Within r2SCAN with hybrid band edges, amorphous In0.6Si0.4O1.7 on 4H-SiC (remark: a learned potential made the glass) is found to have a VBM of 4H-SiC relative to In0.6Si0.4O1.7 of 2.494 eV.
a crystalline TaTiN2 gate electrode on a-ZrO2, interfacial oxygen 4.5 nm⁻² was studied in r2SCAN with HSE06 band edges (remark: a learned potential made the glass; doubtful), where its hole injection barrier equals 3.579 eV.
Within r2SCAN with HSE06 band edges, a crystalline NbTiC2 gate electrode on a-Al2O3, interfacial oxygen 4.5 nm⁻² (remark: a learned potential made the glass; doubtful) is found to have a hole injection barrier of 4.407 eV.
Within r2SCAN+rVV10 with HSE06 band edges, the Ti(10-10)–Bi2Se3 monolayer interface (remark: the sheet didn't stay whole; this method failed a lab check: a barrier's change between two contacts, against spectra) is found to have a hole injection barrier of 1.26 eV.
Within r2SCAN with HSE06 band edges, a crystalline V3MoC4 gate electrode on a-Al2O3, interfacial oxygen 2 nm⁻² (remark: a learned potential made the glass; doubtful) is found to have a hole injection barrier of 3.013 eV.
Within r2SCAN with HSE06 band edges, a crystalline Al3W gate electrode on a-ZrO2, interfacial oxygen 4.5 nm⁻² (remark: a learned potential made the glass; doubtful) is found to have a hole injection barrier of 4.211 eV.
Within r2SCAN with hybrid band edges, GaN with an a-Sc0.8Si0.2O0.97N0.42 overlayer (remark: a learned potential made the glass) is found to have a VBM of GaN relative to Sc0.8Si0.2O0.97N0.42 of 0.048 eV.
a crystalline HfNb gate electrode on a-HfO2, interfacial oxygen 4.5 nm⁻² was studied in r2SCAN with HSE06 band edges (remark: a learned potential made the glass; doubtful), where its hole injection barrier equals 4.388 eV.
a Pt3Cr gate electrode on a-SiO2 was studied in r2SCAN with HSE06 band edges (remark: a learned potential made the glass; doubtful), where its hole injection barrier equals 4.31 eV.
Within r2SCAN with HSE06 band edges, a Ga3Zr gate electrode on a-HfO2 (remark: a learned potential made the glass; doubtful) is found to have a hole injection barrier of 4.093 eV.
Within r2SCAN with HSE06 band edges, largely disordered PtTi on amorphous HfSiO4 with 2 O/nm² between them (remark: a learned potential made the glass; doubtful) is found to have a hole injection barrier of 4.566 eV.
largely disordered Al3Pt on amorphous ZrO2 with 7 O/nm² between them was studied in r2SCAN with HSE06 band edges (remark: a learned potential made the glass; doubtful), where its hole injection barrier equals 4.394 eV.
Within r2SCAN with HSE06 band edges, a NiZr gate electrode on a-ZrO2 (remark: a learned potential made the glass; doubtful) is found to have a hole injection barrier of 4.211 eV.
Within r2SCAN with hybrid band edges, amorphous Y0.8Ta0.2O1.7 on 4H-SiC (remark: a learned potential made the glass) is found to have a VBM of 4H-SiC relative to Y0.8Ta0.2O1.7 of 2.632 eV.
Within r2SCAN with hybrid band edges, GaN with an a-Ga0.8Zr0.2O1.6 overlayer (remark: a learned potential made the glass) is found to have a VBM of GaN relative to Ga0.8Zr0.2O1.6 of 1.277 eV.
Within r2SCAN+rVV10 with HSE06 band edges, the TiN(110)–Bi2Se3 monolayer interface (remark: the sheet didn't stay whole; this method failed a lab check: a barrier's change between two contacts, against spectra) is found to have a hole injection barrier of 1.43 eV.
GaN with an a-Ga0.6Si0.4O1.7 overlayer was studied in r2SCAN with hybrid band edges (remark: a learned potential made the glass), where its VBM of GaN relative to Ga0.6Si0.4O1.7 equals 1.607 eV.
a crystalline Ti3TaN4 gate electrode on a-HfO2 was studied in r2SCAN with HSE06 band edges (remark: a learned potential made the glass; doubtful), where its hole injection barrier equals 4.489 eV.
Within r2SCAN with hybrid band edges, 4H-SiC with an a-Y0.7Hf0.3O1.41N0.16 overlayer (remark: a learned potential made the glass) is found to have a VBM of 4H-SiC relative to Y0.7Hf0.3O1.41N0.16 of 1.825 eV.
Within r2SCAN with HSE06 band edges, crystalline Mo3TiN4 on amorphous Al2O3 with 7 O/nm² between them (remark: a learned potential made the glass; doubtful) is found to have a hole injection barrier of 2.127 eV.
Within r2SCAN with HSE06 band edges, a crystalline Mo3Ta gate electrode on a-HfSiO4, interfacial oxygen 4.5 nm⁻² (remark: a learned potential made the glass; doubtful) is found to have a hole injection barrier of 4.142 eV.
Pd deposited on Cd2SeTe(001) was studied in r2SCAN with HSE06 band edges (remark: this method failed a lab check: a barrier's change between two contacts on one III–V crystal; this method failed a lab check: a barrier's change between two nitrides or other such compounds on Si or Ge), where its hole injection barrier equals 0.88 eV.
Within r2SCAN+rVV10 with HSE06 band edges, the tetragonal NbP(001)/cubic PbTe(100) contact (remark: this method failed a lab check: a barrier's change between two metals on one substrate) is found to have a hole injection barrier of 0.22 eV.
GaN with an a-Pr0.6Mg0.4O1.3 overlayer was studied in r2SCAN with hybrid band edges (remark: a learned potential made the glass; 4f levels left out), where its VBM of GaN relative to Pr0.6Mg0.4O1.3 equals 0.669 eV.